Computed values

cubic barium zirconium oxide [Pm-3m, no. 221], Pm-3m starting model; WC (remark: doubtful: it includes the strain energy of another functional's geometry); relative energy E_rel (reference: I4/mcm structure) 1.21 meV/atom